First-principles data

GFN1-xTB (tight binding) predicts that GaAl4P5 (space group Imm2, no. 44) has a shear modulus (Hill average) of 37.31 GPa, a Young's modulus (Hill average) of 94.33 GPa, a Poisson's ratio (Hill average) of 0.264, a Vickers hardness (empirical estimate) of 5.634 GPa, a longitudinal speed of sound in a polycrystal of 6.751 km/s and a transverse speed of sound in a polycrystal of 3.822 km/s. PBEsol predicts that MgZr2O5 (space group Cmcm, no. 63) has a shear modulus (Hill average) of 59.96 GPa, a Young's modulus (Hill average) of 158.8 GPa, a highest zone-centre vibration of the computed cell of 715.4 cm⁻¹, a Poisson's ratio (Hill average) of 0.324, a longitudinal speed of sound in a polycrystal of 7.198 km/s and a transverse speed of sound in a polycrystal of 3.670 km/s. LDA predicts that Cs2ZnCl2Br2 (space group I4/mmm) has a shear modulus (Hill average) of 7.60 GPa, a Young's modulus (Hill average) of 20.70 GPa, an elastic constant C11 of 41.19 GPa, an elastic constant C12 of 17.97 GPa and an elastic constant C13 of 15.12 GPa. PBEsol predicts that YbPtPb2 (space group P4/mmm, no. 123) has a shear modulus (Hill average) of 26.85 GPa, a Young's modulus (Hill average) of 71.93 GPa, an elastic constant C11 of 106.4 GPa, an elastic constant C13 of 56.03 GPa, an elastic constant C33 of 93.70 GPa and an elastic constant C44 of 33.17 GPa. PET-OMAD-S (machine-learned potential) predicts that HfZr3Ti4N8 (space group R3m, no. 160) has a shear modulus (Hill average) of 146.7 GPa, a Young's modulus (Hill average) of 368.0 GPa, an elastic constant C11 of 434.1 GPa, an elastic constant C12 of 137.3 GPa, an elastic constant C13 of 178.2 GPa and an elastic constant C33 of 388.8 GPa. EAM (force field) predicts that Co3Pt2 (space group P-3m1, no. 164) has a shear modulus (Hill average) of 62.59 GPa, a Young's modulus (Hill average) of 171.3 GPa, an elastic constant C11 of 299.2 GPa, an elastic constant C12 of 190.3 GPa, an elastic constant C13 of 164.0 GPa and an elastic constant C33 of 322.5 GPa. PET-OMat-S (machine-learned potential) gives HfIrGa5 (space group P4/mmm, no. 123) a shear modulus (Hill average) of 44.71 GPa, a Young's modulus (Hill average) of 118.6 GPa, an elastic constant C11 of 181.1 GPa, an elastic constant C12 of 61.13 GPa, an elastic constant C13 of 88.76 GPa and an elastic constant C33 of 187.4 GPa. PET-OMAD-S (machine-learned potential) predicts that Cd3MgSTe3 (space group R3m, no. 160) has a shear modulus (Hill average) of 13.04 GPa, a Young's modulus (Hill average) of 35.41 GPa, an elastic constant C11 of 62.72 GPa, an elastic constant C12 of 31.92 GPa, an elastic constant C13 of 28.92 GPa and an elastic constant C33 of 69.08 GPa.